Calculated properties

hexagonal Mn2P / DFT (r2SCAN) / reflectance (λ = 450 nm): 46 % / reflectance (λ = 550 nm): 52 % / reflectance (λ = 633 nm): 54 % / reflectance (λ = 650 nm): 55 %
Zn8Si (I4/mmm, no. 139) / DFT (r2SCAN) / reflectance (λ = 450 nm): 77 % / reflectance (λ = 550 nm): 82 % / reflectance (λ = 633 nm): 89 % / reflectance (λ = 650 nm): 90 %
LaNiPtGa2 (P4/nmm) / DFT (r2SCAN) / reflectance (λ = 450 nm): 47 % / reflectance (λ = 550 nm): 55 % / reflectance (λ = 633 nm): 54 % / reflectance (λ = 650 nm): 54 %
La2ZnAl (P4/mmm, no. 123) / DFT (r2SCAN) / reflectance (λ = 450 nm): 66 % / reflectance (λ = 550 nm): 60 % / reflectance (λ = 633 nm): 58 % / reflectance (λ = 650 nm): 59 %
Co2WAl (P4/mmm) / DFT (r2SCAN) / reflectance (λ = 450 nm): 48 % / reflectance (λ = 550 nm): 50 % / reflectance (λ = 633 nm): 54 % / reflectance (λ = 650 nm): 53 %
Y4Ni2C5 (Pmm2) / DFT (r2SCAN) / reflectance (λ = 450 nm): 36 % / reflectance (λ = 550 nm): 43 % / reflectance (λ = 633 nm): 44 % / reflectance (λ = 650 nm): 44 %
RhCuZnGa (F-43m) / DFT (r2SCAN) / reflectance (λ = 450 nm): 37 % / reflectance (λ = 550 nm): 45 % / reflectance (λ = 633 nm): 56 % / reflectance (λ = 650 nm): 60 %
Ca5YAg6 (Cmmm, no. 65) / DFT (r2SCAN) / reflectance (λ = 450 nm): 46 % / reflectance (λ = 550 nm): 62 % / reflectance (λ = 633 nm): 57 % / reflectance (λ = 650 nm): 55 %
Y6AlSe3S2 (C2/m) / DFT (r2SCAN) / reflectance (λ = 450 nm): 29 % / reflectance (λ = 550 nm): 36 % / reflectance (λ = 633 nm): 45 % / reflectance (λ = 650 nm): 46 %
Ti6RhP2 (P-62m, no. 189) / DFT (r2SCAN) / reflectance (λ = 450 nm): 49 % / reflectance (λ = 550 nm): 56 % / reflectance (λ = 633 nm): 61 % / reflectance (λ = 650 nm): 61 %
HfRh6Ge4 (P-6m2, no. 187) / DFT (r2SCAN) / reflectance (λ = 450 nm): 48 % / reflectance (λ = 550 nm): 51 % / reflectance (λ = 633 nm): 53 % / reflectance (λ = 650 nm): 54 %
VRh6Sn (P4/mmm, no. 123) / DFT (r2SCAN) / reflectance (λ = 450 nm): 72 % / reflectance (λ = 550 nm): 73 % / reflectance (λ = 633 nm): 73 % / reflectance (λ = 650 nm): 72 %
CaAg6Al4 (P-6m2, no. 187) / DFT (r2SCAN) / reflectance (λ = 450 nm): 62 % / reflectance (λ = 550 nm): 69 % / reflectance (λ = 633 nm): 71 % / reflectance (λ = 650 nm): 72 %
Hf2Ni5Cu2 (C2/m) / DFT (r2SCAN) / reflectance (λ = 450 nm): 52 % / reflectance (λ = 550 nm): 59 % / reflectance (λ = 633 nm): 62 % / reflectance (λ = 650 nm): 63 %
MgHfNiPt (F-43m, no. 216) / DFT (r2SCAN) / reflectance (λ = 450 nm): 40 % / reflectance (λ = 550 nm): 39 % / reflectance (λ = 633 nm): 45 % / reflectance (λ = 650 nm): 47 %
ScMgAl4 (F-43m, no. 216) / DFT (r2SCAN) / reflectance (λ = 450 nm): 60 % / reflectance (λ = 550 nm): 58 % / reflectance (λ = 633 nm): 68 % / reflectance (λ = 650 nm): 66 %
La3Ni (Pnma) / DFT (r2SCAN) / reflectance (λ = 450 nm): 60 % / reflectance (λ = 550 nm): 63 % / reflectance (λ = 633 nm): 64 % / reflectance (λ = 650 nm): 64 %
Ba2AgSi3 (Fmmm, no. 69) / DFT (r2SCAN) / reflectance (λ = 450 nm): 39 % / reflectance (λ = 550 nm): 41 % / reflectance (λ = 633 nm): 39 % / reflectance (λ = 650 nm): 38 %
Hf2TiZn3 (P4/mmm, no. 123) / DFT (r2SCAN) / reflectance (λ = 450 nm): 53 % / reflectance (λ = 550 nm): 54 % / reflectance (λ = 633 nm): 57 % / reflectance (λ = 650 nm): 58 %
Sc6Sb5Se (C2/m, no. 12) / DFT (r2SCAN) / reflectance (λ = 450 nm): 43 % / reflectance (λ = 550 nm): 42 % / reflectance (λ = 633 nm): 43 % / reflectance (λ = 650 nm): 42 %
Ce2Rh3Be (R-3m, no. 166) / DFT (r2SCAN) / reflectance (λ = 450 nm): 58 % / reflectance (λ = 550 nm): 59 % / reflectance (λ = 633 nm): 59 % / reflectance (λ = 650 nm): 59 %